compound	space group	case	method	transition level above valence band (0/-1) [eV]	transition level below conduction band (0/-1) [eV]
Cu2ZnSiSe4	Pmn21	Li on Zn's site	r²SCAN with HSE06 band edges	0.07	1.60